Task: estimate the r2SCAN with HSE06 band edges result for Cr on Ga's site in wurtzite GaN (space group P63mc).
Answer: free-to-bound emission linewidth at 300 K (hole capture in charge state 0) 0.52 eV

Task: estimate the r2SCAN with HSE06 band edges result for fluorine at the sulfur position (F(S)) in monoclinic Sr2Bi2O2S3 (space group C2/m, No. 12) (Wyckoff site 4i, x = 0.37, y = 0, z = 0.29) (remark: further charges may be stable).
Answer: free-to-bound emission linewidth at 300 K (hole capture in charge state -1) 0.46 eV

Q: What does r2SCAN with HSE06 band edges give for lithium at the mercury position (Li(Hg)) in orthorhombic Mg2HgS3 (space group Fdd2, No. 43)?
A: The free-to-bound emission linewidth at 300 K (electron capture in charge state 0) is 0.53 eV.

Q: What does r2SCAN with HSE06 band edges give for nitrogen at the oxygen position (N(O)) in monoclinic Mg2Ge3O8 (space group C2/m, No. 12) (Wyckoff site 4i, x = 0.1, y = 0, z = 0.37) (remark: further charges may be stable)?
A: The free-to-bound emission linewidth at 300 K (electron capture in charge state 0) is 0.74 eV.

Task: estimate the r2SCAN+rVV10 with HSE06 band edges result for a nitrogen-on-bromine antisite defect (N(Br)) in tetragonal ThNBr (thorium nitride bromide) (space group P4/nmm, No. 129) (remark: further charges may be stable).
Answer: free-to-bound emission linewidth at 300 K (hole capture in charge state -2) 0.55 eV

Q: What does hybrid DFT (HSE06) give for interstitial oxygen (O(i)) in columbite magnesium niobate?
A: The free-to-bound emission linewidth at 300 K (electron capture in charge state +1) is 0.83 eV.

Q: What does r2SCAN with HSE06 band edges give for Ga on La's site in La3GaO6 (space group Cmc21) (site 8b at 0.19 0.39 0.04) (remark: further charges may be stable)?
A: The free-to-bound emission linewidth at 300 K (hole capture in charge state -2) is 0.69 eV.

Q: What does hybrid DFT (HSE06) give for lanthanum at the aluminum position (La(Al)) in sapphire (aluminum oxide)?
A: The free-to-bound emission linewidth at 300 K (electron capture in charge state +1) is 0.90 eV.

Task: estimate the r2SCAN with HSE06 band edges result for Se vacancy in Ag2CdSiSe2S2 (space group C2).
Answer: free-to-bound emission linewidth at 300 K (hole capture in charge state +1) 0.39 eV

Q: What does r2SCAN with HSE06 band edges give for zirconium at the scandium position (Zr(Sc)) in trigonal CsScMo2O8 (cesium scandium molybdate) (space group P-3m1, No. 164) (remark: further charges may be stable)?
A: The free-to-bound emission linewidth at 300 K (hole capture in charge state 0) is 0.76 eV.

Task: estimate the r2SCAN+rVV10 with HSE06 band edges result for interstitial sulfur (S(i)) in hexagonal CdS (cadmium sulphide) (space group P63mc, No. 186).
Answer: free-to-bound emission linewidth at 300 K (electron capture in charge state +1) 0.38 eV

Task: estimate the r2SCAN with HSE06 band edges result for magnesium at the gallium position (Mg(Ga)) in rhombohedral In3GaO6 (space group R-3, No. 148) (site at 0 0 0, multiplicity 3, Wyckoff letter a).
Answer: free-to-bound emission linewidth at 300 K (electron capture in charge state 0) 0.54 eV

Q: What does r2SCAN with HSE06 band edges give for Co on Al's site in wurtzite AlN (space group P63mc)?
A: The free-to-bound emission linewidth at 300 K (electron capture in charge state 0) is 0.56 eV.

Q: What does r2SCAN with HSE06 band edges give for Sn on In's site in In6WO12 (space group R-3) (remark: further charges may be stable)?
A: The free-to-bound emission linewidth at 300 K (hole capture in charge state 0) is 0.64 eV.

Task: estimate the r2SCAN with HSE06 band edges result for iron at the gallium position (Fe(Ga)) in monoclinic digallium triselenide (site at 0.03 0.25 0.5, multiplicity 4, Wyckoff letter a).
Answer: free-to-bound emission linewidth at 300 K (hole capture in charge state -1) 0.24 eV

Q: What does r2SCAN with HSE06 band edges give for nitrogen at the oxygen position (N(O)) in orthorhombic CsNaTiO3 (space group Cmcm, No. 63) (8e site (0.29, 0, 0))?
A: The free-to-bound emission linewidth at 300 K (electron capture in charge state 0) is 0.65 eV.